DFT results

r2SCAN+rVV10 gives RbLuS2(0001) on a GaS(0001) substrate an ideal work of separation (W_sep) of 0.186 J m⁻², a minimum interfacial distance of 3.44 Å and an interfacial dipole energy of -1.95 eV.
r2SCAN+rVV10 predicts that Ba3GeO(010) on a NaCl(100) substrate has an ideal work of separation (W_sep) of 0.369 J m⁻², a minimum interfacial distance of 2.30 Å and an interfacial dipole energy of -0.151 eV.